{"formula": "KNa5Sb2O8", "sg": "P2, #3", "xc": "DFT-PBEsol", "unit-cell volume [Å³]": 207.2, "number of formula units Z": 1}
{"formula": "RuCu2Al", "sg": "F-43m, #216", "xc": "DFT-HSE06", "unit-cell volume [Å³]": 202.3, "number of formula units Z": 4}
{"formula": "Ag2HgSiSe4", "sg": "I-42m, #121", "xc": "r²SCAN+rVV10", "unit-cell volume [Å³]": 406.6, "number of atoms in the cell": 16, "volume per atom [Å³]": 25.41}
{"formula": "LaIrPd", "sg": "Imma, #74", "xc": "DFT-HSE06", "unit-cell volume [Å³]": 230.3, "number of atoms in the cell": 12}
{"formula": "MnCo2Ge", "sg": "Fm-3m", "xc": "AM05", "unit-cell volume [Å³]": 180.3, "number of atoms in the cell": 16}
{"formula": "K8NaLi3P4", "sg": "Imm2, #44", "xc": "PET-OMat-S+D3(BJ) (machine-learned potential)", "unit-cell volume [Å³]": 860.7, "number of formula units Z": 2}
{"formula": "MgCu2", "sg": "Fd-3m, #227", "xc": "DFT-r2SCAN", "unit-cell volume (24 atoms) [Å³]": 337.0}
{"formula": "PbSnO3", "sg": "C2/m, #12", "xc": "DFT-PBEsol", "unit-cell volume [Å³]": 299.0, "number of atoms in the cell": 20}
{"formula": "Ti5N2", "sg": "C2/c", "xc": "DFT-r2SCAN", "unit-cell volume (28 atoms) [Å³]": 367.4}
{"formula": "C15 ZrV2", "sg": "Fd-3m", "xc": "BLYP", "unit-cell volume (24 atoms) [Å³]": 409.4}
{"formula": "Mn3Pt5", "sg": "Cmmm", "xc": "DFT-r2SCAN", "unit-cell volume (16 atoms) [Å³]": 237.6, "volume per atom [Å³]": 14.85}
{"formula": "Bi2InSbTe6", "sg": "Pm, #6", "xc": "rVV10", "unit-cell volume [Å³]": 347.4, "number of formula units Z": 1, "volume per atom [Å³]": 34.74}
{"formula": "Ga2AlP2As", "sg": "P3m1", "xc": "PET-OMat-S (machine-learned potential)", "unit-cell volume (Z = 1) [Å³]": 130.6}
{"formula": "Ba2Pt2Zn", "sg": "Immm, #71", "xc": "DFT-r2SCAN", "unit-cell volume (10 atoms) [Å³]": 260.3}
{"formula": "Cd2Hg2ZnSe5", "sg": "R3m, #160", "xc": "r²SCAN+D3(BJ)-ATM+SOC", "unit-cell volume (hexagonal axes) [Å³]": 821.5, "number of atoms in the cell": 30}
{"formula": "NiCo2Al3", "sg": "P4/mmm", "xc": "WC", "unit-cell volume [Å³]": 69.26, "number of formula units Z": 1}
{"formula": "Cd5HgS4Se2", "sg": "P3m1, #156", "xc": "Stillinger-Weber (force field)", "unit-cell volume [Å³]": 309.7, "number of formula units Z": 1}
{"formula": "BaSrCa2Sb2O", "sg": "I4mm, #107", "xc": "MACE-MPA-0 (machine-learned potential)", "unit-cell volume (14 atoms) [Å³]": 413.5, "volume per atom [Å³]": 29.54}
{"formula": "HfMo3Se2Te6", "sg": "P3m1, #156", "xc": "DFT (LDA)", "unit-cell volume (12 atoms) [Å³]": 284.7}
{"formula": "MgAu2C2", "sg": "P-3m1, #164", "xc": "DFT-PBE", "unit-cell volume (5 atoms) [Å³]": 72.29}
{"formula": "ZnCd3Te4", "sg": "P-43m", "xc": "bond-order (force field)", "unit-cell volume [Å³]": 258.1, "number of formula units Z": 1, "volume per atom [Å³]": 32.26}
{"formula": "ScPt7Ge2", "sg": "I4/mmm", "xc": "DFT-r2SCAN", "unit-cell volume (20 atoms) [Å³]": 325.0}
{"formula": "ScVO3", "sg": "R3c, #161", "xc": "DFT-PBEsol", "unit-cell volume (hexagonal axes, 30 atoms) [Å³]": 315.7}
{"formula": "K3Gd3O5NH", "sg": "Cmc21, #36", "xc": "DFT-r2SCAN", "unit-cell volume [Å³]": 818.5, "number of atoms in the cell": 52}
{"formula": "ScZrN2", "sg": "P4/mmm, #123", "xc": "DFT-PBEsol", "unit-cell volume [Å³]": 45.89, "number of atoms in the cell": 4}
{"formula": "InAl3Sb4", "sg": "Pmm2, #25", "xc": "DFT (LDA)", "unit-cell volume [Å³]": 239.2, "number of formula units Z": 1}
{"formula": "KNa3TiO4", "sg": "P-1, #2", "xc": "DFT-r2SCAN", "unit-cell volume [Å³]": 563.8, "number of atoms in the cell": 36}
{"formula": "tetragonal perovskite TiSnO3", "xc": "r²SCAN+U+rVV10", "unit-cell volume [Å³]": 64.70, "number of atoms in the cell": 5}
{"formula": "Gd2SiBr2", "sg": "P-3m1", "xc": "r²SCAN+rVV10", "unit-cell volume [Å³]": 146.6, "number of atoms in the cell": 5}
{"formula": "CsMnBr3", "sg": "P63/mmc", "xc": "optB86b-vdW", "unit-cell volume [Å³]": 314.4, "number of atoms in the cell": 10, "volume per atom [Å³]": 31.44}
{"formula": "tetragonal SrC2", "sg": "I4/mmm, #139", "xc": "DFT-r2SCAN", "unit-cell volume (6 atoms) [Å³]": 114.5, "volume per atom [Å³]": 19.08}
{"formula": "Zr4Ta3TiGe4", "sg": "I-42m, #121", "xc": "PET-MAD-S 1.6 (machine-learned potential)", "unit-cell volume (24 atoms) [Å³]": 446.5, "volume per atom [Å³]": 18.61}